DFT results

## BaAu2SnS4 (C2221), for T = 600 K
r2SCAN+rVV10 results
third-order force as a percentage of the second-order force for classical thermal displacements: 28
percent 4-phonon contribution to τ⁻¹ of heat-carrying phonons: 20
tunnelling contribution as a percentage of thermal conductivity: 21

## Ba2InO3Cl (P4/nmm), at 300 K
DFT-r2SCAN results
frequency ω at which the normalized cumulative κ_L of 100 nm grains reaches 50%: 58 cm^-1
frequency ω at which the normalized cumulative κ_L of 100 nm grains reaches 90%: 326 cm^-1

## MnTeSe4 (C2/m)
r2SCAN+rVV10 results
Mn 3d PDOS at E_F (states/eV/Mn atom): 0.22
Te 5s PDOS at E_F (states/eV/Te atom): 0.093
Te 5p PDOS at E_F (states/eV/Te atom): 0.030
Se 4p PDOS at E_F (states/eV/Se atom): 0.26

## MgHgZn2Te3Se (Cm)
DFT-r2SCAN results
directional harmonic mean hole mass ⟨1/m_h*⟩⁻¹: 0.266 mₑ
largest normal-mode wavenumber at the simulation cell's Brillouin-zone center: 287.1 cm^-1
ΔH_mix relative to MgHgZn2Se4 (I-42m) and MgHgZn2Te4 (I-42m): 8.681 meV per atom

## La2Zn3In3 (Pmmm)
DFT-r2SCAN results
remark: metallic, and in good metals electrons carry most of the heat
ratio of bulk modulus to shear modulus: 1.84
longitudinal sound velocity v_L: 3.67 km s⁻¹
shear-wave speed c_s: 2.06 km s⁻¹
mean acoustic wave velocity: 2.29 km s⁻¹
Debye temperature θ_D: 235 K
amorphous limit of the lattice thermal conductivity: 0.51 W/(m K)

## La2SiO4Se (Pbcm), Al on Si's site
r2SCAN with HSE06 band edges results
number of unpaired electrons in the +1 charge state: 0.00
number of unpaired electrons in the 0 charge state: 1
number of unpaired electrons in the -1 charge state: 0.00

## CrRhTaO6 (P42nm)
r2SCAN+U results
EFG tensor eigenvalue V_zz for Cr: 1.41 ×10²¹ V/m²
Cr quadrupolar asymmetry parameter η_Q: 0.52
Cr quadrupolar coupling constant C_Q (absolute value): 5.13 MHz
highest ν_NQR(Cr): 2.68 MHz
EFG tensor eigenvalue V_zz for Rh: -8.14 ×10²¹ V/m²
Rh quadrupolar asymmetry parameter η_Q: 0.07

## LiGd2OsO6 (P21/c)
DFT-r2SCAN results
magnetic moment: 0.0 Bohr magnetons per atom

## film of cubic YSb (100) on cubic InP (110)
r2SCAN+rVV10 results
remark: this method failed a lab check: work of separation
work of separation (WoS): 0.60 J/m^2

## CaNiAs (P63/mmc)
r2SCAN+SOC results
nickel orbital moment m_orb for S ∥ c: 0.024 μB
local orbital moment on Ni for spin quantisation along the a axis: 0.026 μB

## CeCoIn5 (P4/mmm)
r2SCAN+D3 results
formation energy from the elements: -0.3 eV per atom

## WNiP2 (P63/mmc)
HSE06+SOC results
a-axis Seebeck coefficient α_a (undoped, T = 300 K): -11 μV/K
a-axis Seebeck coefficient α_a (undoped, T = 600 K): -20 μV/K
a-axis Seebeck coefficient α_a (undoped, T = 900 K): -27 μV/K
undoped c-axis Seebeck coefficient at 900 K: 21 μV/K

## PdNi2AgSn2 (Cmmm)
MACE-MPA-0 (machine-learned potential) results
lowest q = 0 optical phonon frequency ν_opt (minus sign if imaginary): 34.98 cm^-1

## Ba2Sr6Mg (P-6m2)
DFT-r2SCAN results
nearest-neighbour Sr–Mg distance: 3.63 angstrom
nearest-neighbour spacing d(Sr–Sr): 4.05 angstrom
nearest-neighbour spacing d(Ba–Ba): 4.33 angstrom

## TiMn3RuP4 (P-1)
r2SCAN+rVV10 results
volume: 13 Å^3/atom

## Pt3In7 (Im-3m)
HSE06+SOC results
intrinsic thermopower at 300 K: 1 μV/K
intrinsic thermopower at 600 K: -3 μV/K
intrinsic thermopower at 900 K: -3 μV/K